Computed values

tetragonal ScAgCr$_{2}$O$_{8}$ (space group I-4m2), external pressure of 5 GPa | DFT-PBEsol | calculated VBM–CBM gap 0.44 eV
BaTi8O16 (space group P-1) | hybrid DFT (HSE06) | calculated VBM–CBM gap 1.25 eV
triclinic AgNi(O$_{2}$)$_{2}$ (space group P-1) | hybrid DFT (HSE06) | calculated VBM–CBM gap 0.00 eV
orthorhombic Hf$_{2}$Ni$_{5}$P$_{3}$ (space group Cmc2$_{1}$) | DFT (r2SCAN) | calculated VBM–CBM gap 0.00 eV
LaAlGe$_{2}$, slab cut parallel to the (001) plane, ~7 Å thick, indexed on the ordered crystal's axes, outermost Al replaced by Co | DFT-PBEsol | calculated VBM–CBM gap 0.00 eV
orthorhombic Y$_{3}$Fe$_{3}$Sn (space group Cmcm) | PBEsol+DMFT | calculated VBM–CBM gap 0.00 eV
rhombohedral TaNb$_{3}$S$_{8}$ (space group R3m) | HSE06+D3(BJ) | calculated VBM–CBM gap 0.00 eV
SrNi2V2O8 (space group I41cd) | hybrid DFT (HSE06) | calculated VBM–CBM gap 4.31 eV
orthorhombic BaCu$_{2}$SnSe$_{4}$ (space group Ama2) | r2SCAN+rVV10 | calculated VBM–CBM gap 0.78 eV; vs observed: band gap = 1.72 eV (orthorhombic)
cubic Fr$_{2}$CuScCl$_{6}$ (space group Fm-3m) | hybrid DFT (HSE06) | calculated VBM–CBM gap 3.77 eV
monoclinic MgRh$_{6}$Pt (space group C2/m), external pressure of 5 GPa | DFT (r2SCAN) | calculated VBM–CBM gap 0.00 eV
hexagonal Na$_{3}$Ba$_{3}$As$_{2}$Bi (space group P-62m), external pressure of 3 GPa | WC | calculated VBM–CBM gap 0.63 eV
orthorhombic RbBBr$_{4}$ (space group Cmcm) | r2SCAN+rVV10 | calculated VBM–CBM gap 5.12 eV
monoclinic K$_{2}$Ce$_{2}$PuS$_{6}$ (space group C2/m) | hybrid DFT (HSE06) | calculated VBM–CBM gap 0.86 eV
trigonal PbYPuO$_{6}$ (space group P-31c) | r2SCAN+U | calculated VBM–CBM gap 1.59 eV
Ca2SiO4 (space group C2/c) | hybrid DFT (HSE06) | calculated VBM–CBM gap 6.00 eV